DFT results

When the Lu3Pb2Li3Te8(01-12) surface in R-3m, no. 166 is calculated with r2SCAN+rVV10, the surface energy is 0.4 J/m2.
When the Zn2Te7O16(001) surface in C2, no. 5 is calculated with r2SCAN (remark: perhaps lowered by a distortion), the surface energy is 0.3 J/m2.
We ran r2SCAN on the (11-20) surface of wurtzite ZnS in P63mc and found that its surface energy is 0.5 J/m2.
When the InBiS2(0001) surface in P63/mmc, no. 194 is calculated with r2SCAN+rVV10, the surface energy is 0.3 J/m2.
We ran r2SCAN on the SnVNbTi(110) surface in F-43m, no. 216 (9.1 Å film) (remark: doubtful) and found that its surface energy is 1.8 J/m2.
We ran HSE06 on the Ta2CuO6(001) surface in P-1, no. 2 (5.9 Å film) (remark: not the ground state) and found that its surface energy is 1.3 J/m2.
We ran r2SCAN on the AlPd2(210) surface in Pnma, no. 62 and found that its surface energy is 1.6 J/m2.
We ran PBEsol on the GaPd2La(100) surface in Pnma, no. 62 and found that its surface energy is 1.3 J/m2.
We ran r2SCAN on the Al2SrGeO6(100) surface in P21/c, no. 14 and found that its surface energy is 1.2 J/m2.
When the Pt2B(110) surface in Pnnm, no. 58 (Pt termination above Pt and 2 B) is calculated with r2SCAN, the surface energy is 1.6 J/m2.
When the (100) surface of Hf4TiN5 in I4/m (14.1 Å film) is calculated with PBEsol, the surface energy is 2.2 J/m2.
When the chalcopyrite ZnGeSb2(101) surface in I-42d, no. 122 is calculated with r2SCAN+rVV10, the surface energy is 0.7 J/m2.
We ran r2SCAN on the Ta4Sr3KO12(11-21) surface in P-6m2, no. 187 and found that its surface energy is 0.8 J/m2.
We ran r2SCAN on the InHf3C2(20-21) surface in P63/mmc, no. 194 and found that its surface energy is 2.1 J/m2.
When the (110) surface of Bi3Co3O11 in Pn-3 is calculated with r2SCAN, the surface energy is 1.0 J/m2.
We ran r2SCAN+rVV10 on the Bi4In3ZnLi(110) surface in P-43m, no. 215 and found that its surface energy is 0.5 J/m2.
We ran r2SCAN on the (001) surface of NbMoSi in Pnma (16.1 Å film) and found that its surface energy is 2.5 J/m2.
When the (101) surface of BaAg in Pnma (ending in Ba over Ba and Ag) is calculated with r2SCAN, the surface energy is 0.5 J/m2.
We ran r2SCAN on the Ni4CaAs3(101) surface in P4/mmm, no. 123 (no spin) (remark: perhaps lowered by a distortion) and found that its surface energy is 0.8 J/m2.
When the RhMg3La(10-1) surface in P21/m, no. 11 (La termination above 2 Mg) is calculated with r2SCAN, the surface energy is 0.8 J/m2.
We ran r2SCAN on the AlCu3S4(111) surface in P-43m, no. 215 and found that its surface energy is 0.6 J/m2.
When the Ga6Ho(211) surface in P4/nbm, no. 125 is calculated with r2SCAN (remark: perhaps lowered by a distortion), the surface energy is 0.9 J/m2.
We ran r2SCAN on the (001) surface of Mn7AuN2 in P4/mmm and found that its surface energy is 1.5 J/m2.
We ran r2SCAN on the Mo7Nb(210) surface in P4/mmm, no. 123 and found that its surface energy is 3.3 J/m2.
We ran r2SCAN on the In2Zn2Pd5(211) surface in P4/mmm, no. 123 and found that its surface energy is 1.2 J/m2.
We ran r2SCAN on the Fe2GeO5(100) surface in Pmc21, no. 26 and found that its surface energy is 0.9 J/m2.
We ran r2SCAN on the (210) surface of NiBe in Pm-3m (no spin) and found that its surface energy is 2.8 J/m2.
We ran r2SCAN on the Li2SiSe3(110) surface in Cmc21, no. 36 and found that its surface energy is 0.3 J/m2.
We ran HSE06 on the Rb2HOBr(100) surface in P21/m, no. 11 (13.1 Å film) and found that its surface energy is 0.2 J/m2.
When the WTa2ZrTl2O11(12-3) surface in P-1, no. 2 is calculated with r2SCAN, the surface energy is 0.8 J/m2.
We ran r2SCAN+rVV10 on the (210) surface of MgZn3Se4 in P-43m and found that its surface energy is 0.7 J/m2.
We ran r2SCAN on the (013) surface of GdTaON2 in Pna21 and found that its surface energy is 1.6 J/m2.